hexagonal Ba4Nb2O9 (P63/m, No. 176) was studied in HSE06, where its cell volume V (Z = 2) equals 528.9 Å³ and its volume per atom equals 17.63 Å³.